TiNbCo4Al2 (P4/mmm); DFT (PBEsol); energy relative to the composition-weighted average of TiCo2Al and NbCo2Al in their Fm-3m forms 4.064 meV/atom